Computed values

r2SCAN predicts that PtTl in P63/mmc has a net magnetic moment of 0.00 μB per formula unit.

LDA gives CoPtPdRu in Pmmm (remark: another spin order may be lower) a net magnetic moment of 2.45 μB per formula unit.

r2SCAN+rVV10 predicts that V2MoSe4S2 in P3m1 has a net magnetic moment of 0.00 μB per formula unit.

r2SCAN predicts that KSnPS4 in P21 has a net magnetic moment of 0.00 μB per formula unit.

r2SCAN predicts that Hf3Cd2N2 in R-3m has a net magnetic moment of 0.00 μB per formula unit.

HSE06 predicts that TiIrCoSi in F-43m (remark: not the ground state) has a net magnetic moment of 2.0 μB per formula unit.

r2SCAN predicts that Rb2KSbF6 in Fm-3m has a net magnetic moment of 0.00 μB per formula unit.

r2SCAN predicts that CrMnIr4Ga2 in P4/mmm has a net magnetic moment of 6.01 μB per formula unit.